* Zr-Rh-Ni-Ga compound Zr$_3$Rh$_2$NiGa$_3$ (No. 189): PBEsol+DMFT linear specific heat coefficient γ 15.138 mJ/(mol K²)
* Ni3In2Te2 (C2/m): PBEsol+DMFT linear specific heat coefficient γ 7.840 mJ/(mol K²)
* FeRh4Zn2Si (P4/mmm): r²SCAN E_above_hull 2 meV per atom, cohesive energy per atom 4.84 eV atom⁻¹, DOS at E$_F$ 0.16 per eV per atom, band-structure Sommerfeld coefficient γ$_{band}$ 2.96 mJ/(mol K²), ρ$_{calc}$ 9.99 g cm⁻³
* BaRh$_6$B$_4$ (barium rhodium boride) (No. 191): r²SCAN, quasi-harmonic to first order, at constant pressure, with the electrons' part, if any heat capacity at constant pressure at room temperature (r2SCAN) 239 J/(mol K)